Task: estimate the rev-vdW-DF2 result for Br2 Sn2 Te1 (space group R3̄m).
Answer: unit cell volume (hexagonal axes, 15 atoms) 502.2 Å³

Q: What does r2SCAN give for Ga3 N4 Y1 (space group I4̄2m)?
A: The unit cell volume is 205.8 Å³ and the number of atoms in the cell is 16.

Q: What does PET-OMat-S (machine-learned potential) give for Co1 Ni2 Ru2 (space group I4mm)?
A: The unit cell volume is 120.1 Å³, the number of formula units Z is 2 and the volume per atom is 12.01 Å³.

Task: estimate the r2SCAN+U result for O4 Ta1 Ti1 (space group C2/m).
Answer: unit cell volume 138.0 Å³, number of formula units Z 2 and volume per atom 11.50 Å³

Task: estimate the r2SCAN result for CsRuF5 (space group C2/c).
Answer: unit cell volume 507.6 Å³, number of formula units Z 4 and volume per atom 18.13 Å³

Task: estimate the r2SCAN result for Ca1 Nb2 Ru3 (space group P4/mmm).
Answer: unit cell volume (Z = 1) 103.4 Å³ and volume per atom 17.23 Å³

Task: estimate the MACE-MPA-0 (machine-learned potential) result for Rb2 S4 Sc1 Y1 (space group P2/m).
Answer: unit cell volume 210.1 Å³ and number of atoms in the cell 8

Q: What does r2SCAN give for Ag1 Hf7 O16 (space group P1)?
A: The unit cell volume (24 atoms) is 267.8 Å³.

Q: What does r2SCAN+U give for Ca1 Ce1 Cu2 O4 (space group C2/m)?
A: The unit cell volume is 255.2 Å³, the number of atoms in the cell is 16 and the volume per atom is 15.95 Å³.

Task: estimate the PET-OMat-S (machine-learned potential) result for LaCoPdP2 (space group P4/nmm).
Answer: unit cell volume 163.4 Å³ and number of atoms in the cell 10

Q: What does PET-OMat-S (machine-learned potential) give for C3 Ge1 Si3 Sn5 (space group P31m)?
A: The unit cell volume is 253.5 Å³ and the number of formula units Z is 1.

Q: What does rVV10 give for Ag1 Al1 Te2 (space group P4̄m2)?
A: The unit cell volume (4 atoms) is 127.4 Å³.

Q: What does r2SCAN give for TaRhSn (space group F-43m)?
A: The unit cell volume is 233.9 Å³ and the number of formula units Z is 4.

Task: estimate the r2SCAN result for La3Zn3In2 (space group Cmcm).
Answer: unit cell volume 831.0 Å³ and number of atoms in the cell 32

Task: estimate the r2SCAN result for Cu2 Ru1 Y8 (space group C2/m).
Answer: unit cell volume (22 atoms) 567.5 Å³ and volume per atom 25.80 Å³

Task: estimate the r2SCAN result for Al1 Cu1 Ni1 Zr1 (space group F4̄3m).
Answer: unit cell volume 231.4 Å³ and number of formula units Z 4

Task: estimate the r2SCAN result for CaMn5As4 (space group C2/m).
Answer: unit cell volume 404.2 Å³ and number of formula units Z 2

Q: What does PBEsol give for Cd2 Hg5 Te7 (space group R3̄m)?
A: The unit cell volume (hexagonal axes) is 1140 Å³, the number of atoms in the cell is 42 and the volume per atom is 27.14 Å³.

Q: What does r2SCAN+rVV10 give for FeThI (space group P-3m1)?
A: The unit cell volume (Z = 2) is 174.1 Å³.

Task: estimate the r2SCAN result for Al1 Nb1 Ti1 W1 (space group P4mm).
Answer: unit cell volume 65.86 Å³ and number of formula units Z 1

Q: What does r2SCAN+rVV10 give for B2 Co2 O3 Se3 (space group P1)?
A: The unit cell volume is 1140 Å³ and the number of atoms in the cell is 80.

Q: What does PBEsol give for Ir2 Pd1 Sn4 (space group R3̄m)?
A: The unit cell volume (hexagonal axes, 21 atoms) is 426.6 Å³.

Task: estimate the PBEsol result for Fe1 Ni1 Pt2 (space group Pmmm).
Answer: unit cell volume (Z = 1) 52.44 Å³

Task: estimate the PBE result for Ta2SiGe (space group Pmm2).
Answer: unit cell volume 66.45 Å³, number of formula units Z 1 and volume per atom 16.61 Å³

Task: estimate the r2SCAN+rVV10 result for Ge1 Li1 Te2 (space group P2/m).
Answer: unit cell volume (Z = 2) 224.7 Å³

Task: estimate the r2SCAN result for Co1 Ge2 Sc1 (space group Immm).
Answer: unit cell volume 508.8 Å³ and number of atoms in the cell 32

Task: estimate the r2SCAN+rVV10 result for Al1 Bi1 Ga1 N1 (space group Pmn2₁).
Answer: unit cell volume 158.8 Å³ and number of formula units Z 2

Task: estimate the r2SCAN result for CoCu2 (space group P-3m1).
Answer: unit cell volume (Z = 1) 33.80 Å³

Q: What does r2SCAN give for Cl1 Nb1 Se1 (space group R3m)?
A: The unit cell volume (hexagonal axes) is 197.7 Å³ and the number of atoms in the cell is 9.

Q: What does r2SCAN give for V₆Ni₁₆Si₇ G-phase?
A: The unit cell volume is 1329 Å³ and the number of atoms in the cell is 116.

Task: estimate the r2SCAN result for Ir1 O1 Ti3 (space group Cmcm).
Answer: unit cell volume 268.4 Å³ and number of formula units Z 4

Q: What does PBEsol give for La1 N1 Ni2 Sb1 (space group Cmcm)?
A: The unit cell volume (20 atoms) is 317.4 Å³.